Calculated properties

| compound | space group | system | functional | remark | result | experimental value |
|---|---|---|---|---|---|---|
| rhombohedral AsSb2Te | R-3m | - | r2SCAN+rVV10 | - | abs. cross section per particle volume (small sphere in water, 400–700 nm) 4.3 μm²/μm³; abs. cross section per particle volume (small sphere in water, 700–1350 nm) 0.82 μm²/μm³ | - |
| GeSiC | Imm2 | +1.5% uniaxial strain along [100] | r²SCAN | - | minimum optical phonon frequency ω_min at the Γ point (imaginary modes negative) 135.7 1/cm | - |
| monoclinic As4Ca3Si2 | C2/c | T/K = 300 | r²SCAN | - | third-order force as a percentage of the second-order force for classical thermal displacements 19; 100 × τ_4ph⁻¹/τ_total⁻¹ for heat-carrying modes 7; percentage of κ_lat carried by phonon coherences 5 | - |
| CaCu5-type LaCo5 | P6/mmm | - | r²SCAN | - | elongation of the Wulff shape 1.15; Wulff shape flatness 1; area fraction of the dominant facet family in the Wulff shape 33 %; area-weighted mean surface energy from the Wulff construction 1.604 J/m^2; Wulff shape sphericity Ψ 0.97 | - |
| TiNbS4 | C2/m | - | r2SCAN+rVV10 | - | worst-axis resistivity scaling figure of merit ρ_0 × λ 124 ×10⁻¹⁶ Ω m² | - |
| tetragonal Pd2Si2U | I4/mmm | - | PBEsol | - | density ρ 10.28 g/cm³; average nearest-neighbour interatomic distance 2.506 Å; lattice parameter a 3.999 Å; c lattice constant 10.24 Å; average distance from the Pd site to its 4 nearest neighbors 2.450 Å | a = 4.097, c = 10.046 Å (ThCr2Si2 type) |
| α-Pt2Si(100)/cubic LaP(100) stack | - | - | r2SCAN+rVV10 with HSE06 band edges | this method failed a lab check: a barrier's change between two metals on one substrate | Schottky barrier height for electrons -0.30 eV; Schottky barrier height for holes 0.38 eV | - |
| monoclinic La2Ti2O7 (lanthanum dititanate) | P21 | - | r²SCAN | signs depend on the cell's orientation | electronic contribution to the electro-optic coefficient r22 -1.44 pm/V; electronic contribution to the electro-optic coefficient r61 -0.64 pm/V; electronic contribution to the electro-optic coefficient r12 -0.63 pm/V; electronic contribution to the electro-optic coefficient r32 0.19 pm/V; electronic contribution to the electro-optic coefficient r52 -0.01 pm/V; electronic contribution to the electro-optic coefficient r63 -0.01 pm/V | - |
| Zr0.68Nb0.22B0.1 metallic glass | - | - | r²SCAN | a learned potential made the glass; not converged | Seebeck coefficient S at room temperature 2.4 μV/K | - |
| MgB2C2 | Cmce | C vacancy, site 8f at 0 0.08 0.77 | r2SCAN with HSE06 band edges | further charges may be stable | (2+/+) double donor level above the valence band 0.92 eV; (2+/+) double donor level below the conduction band 0.97 eV; (+/0) donor level above the valence band 1.29 eV; donor ionization energy (+/0) 0.60 eV | - |
| orthorhombic BiCaSn | Cmcm | - | r2SCAN+rVV10 | - | unscreened intraband plasma energy 5.78 eV; smallest eigenvalue of the unscreened plasma frequency tensor 5.27 eV; lowest plasmon energy ħω_pl 13.09 eV; plasmonic FOM (−Re ε/Im ε) at 633 nm 0.68; α_s (opaque sample) 29 %; luminous transmittance T_lum for a 10 nm thin film 24 % | - |
| Eu4BiI5 | C2/m | - | r2SCAN+rVV10 | - | effective mass of holes in the b direction 1.2 m₀; effective mass of holes at 5° to the c-axis 23 m₀ | - |
| wurtzite indium monophosphide | - | Sn(In) | r2SCAN+rVV10 with HSE06 band edges | - | (+/0) donor level above the valence band 1.47 eV; donor ionization energy (+/0) 0.01 eV | - |
| wurtzite cadmium(II) selenide | - | +1.6% isotropic strain within the (11-20) plane | PET-OMAD-S (machine-learned potential) | - | κ_l,avg (300 K) 8.455 W/(m·K); lattice thermal conductivity κ_⊥ (normal to c) at room temperature 7.948 W/(m·K); phonon thermal conductivity along the c-axis at room temperature 9.470 W/(m·K); isotropic average of the lattice thermal conductivity tensor at room temperature in the absence of isotopic disorder 8.665 W/(m·K) | unstrained CdSe (hexagonal, P63mc): thermal conductivity = 0.09 W/(cm K), thermal conductivity = 6.9 W/(m K) (single crystal, along c); unstrained CdSe (hexagonal, point group 6mm, P63mc): thermal conductivity = 6.2 W/(m K) (single crystal, in the basal plane, 293 K) |
| triclinic C12H8Br2AuN4 | P-1 | - | r2SCAN+D4 | doubtful: the average over energy may be far from the value at the Fermi level itself, and can even change the other way | density of electronic states g(E) within roughly 0.4 eV on either side of the Fermi level 0.104 states/eV per atom | - |
| Al3SiCP2N | P1 | - | MACE-MPA-0 (machine-learned potential) | - | V/N 15.0 A^3/atom | - |